formula; symmetry; method; remark; magnetic moment per formula unit [μB]
Ge4Pt3; R-3m; r²SCAN; -; 0.00
Bi2O21S6; P-1; r2SCAN+rVV10; -; 0.00
Ruddlesden–Popper O10Sr4Ti3; -; r2SCANh; -; 0.00
V2WRu2Si; P-3m1; r²SCAN; -; 0.00
Bi2PoTeSe; P2/m; r2SCAN+D4; -; 0.00
MnTa35N18; Cm; r²SCAN; the magnetic order is undecided; 3.61
ClOSc2; P-3m1; r2SCAN+rVV10; -; 0.27
MgSn3; Pm-3m; GGA-PBE; -; 0.00
Al2Li2S5Zn; P2_1; r2SCANh; -; 0.00
Ag6Mn5FeF36; P-1; r2SCAN+U; the magnetic order is undecided; 13.00
Al12W; Im-3; r²SCAN; -; 0.00
Cd4Nd; Imma; r²SCAN; 4f moments left out; 0.00
Ba3O6P2; R-3m; r²SCAN; -; 0.00
As3GeSb4; R3m; r²SCAN; -; 0.00
BiCu5Y2; R-3m; r²SCAN; -; 0.00
As2Cu2Sr; I4/mmm; r2SCANh; -; 0.00
Ti2O3; I213; r2SCAN+U+rVV10; -; 2.0
MnNiO7V2; C2; r²SCAN; not the ground state; 7.00
Ba6BrNSn2; I4/m; r²SCAN; -; 0.00
In5NaS4Se4; F-43m; r2SCAN+rVV10; -; 0.00
As6CuGaMgSn3; P3m1; r2SCAN+rVV10; -; 0.00
Ge4HfMn3Ti; Fmm2; BEEF-vdW; another spin order may be lower; 4.96
Ba4Ag2PbBi2Po2Te4; R-3m; r2SCAN+rVV10; -; 0.00
AsGa2O8V; Amm2; r²SCAN; -; 0.00
FeBe2Si3; I4cm; r²SCAN; -; 0.00
K2MnTe2; Ibam; GGA-PBE; -; 0.00
LuO3Ti perovskite; -; r2SCAN+U; -; 1.0
Li2GeO3; Cmc21; r2SCAN0; -; 0.00
CaO2Sc; R-3m; r²SCAN; -; 0.00
chalcopyrite CdGeAs2; I-42d; r2SCAN+rVV10; -; 0.00
Br6Cs2Po; Fm-3m; r2SCAN+rVV10; -; 0.00
Au3BiLa3Sb3; C2; HSE; -; 0.00